Simulation summary

At the r2SCAN meta-GGA level, Ag<sub>2</sub>BiF<sub>6</sub> (space group C2/m, monoclinic) shows an electron effective mass m<sub>n</sub>* (density of states) of 10 m₀, a 300 K effective density of conduction-band states N<sub>C</sub> of 8.1e+20 per cm³, a ΔE to next CB (same spin) of 3.47 eV, an energy separation to the opposite-spin conduction band minimum of 3.43 eV, a valence-band hole effective mass of 5.0 m₀ and a hole DOS effective mass of 6.0 m₀.
At the r2SCAN meta-GGA level, AgNi5Te8 (space group F-43m) shows a N_4d(E<sub>F</sub>) of Ag in states/(eV·Ag atom) of 0.086, a N_3d(E<sub>F</sub>) of Ni in states/(eV·Ni atom) of 0.72, a N_5s(E<sub>F</sub>) of Te in states/(eV·Te atom) of 0.043 and a N_5p(E<sub>F</sub>) of Te in states/(eV·Te atom) of 0.52.